DFT results

Tb2Ni2Ir2As3 [I-4m2], (001) surface by RPBE => activation barrier Ea for N2(ads) dissociation calculated with the RPBE functional 2.71 eV, DFT-RPBE N2 dissociation barrier starting from the gas-phase molecule 2.45 eV, RPBE dissociative adsorption energy of N2 (adjacent fragments) 1.82 eV, RPBE energy of the N2 dissociation transition state relative to the gas-phase molecule and clean surface 2.45 eV, DFT-RPBE adsorption energy Ead of molecularly adsorbed N2 -0.26 eV